MACE-MPA-0 (machine-learned potential) run on Ba8Pb2AsP (Amm2) finished: unit cell volume = 1014 Å³, number of atoms in the cell = 24, volume per atom = 42.24 Å³
r2SCAN+rVV10 run on Li3PaI7 (Cm) finished: conventional cell volume (22 atoms) = 893.2 Å³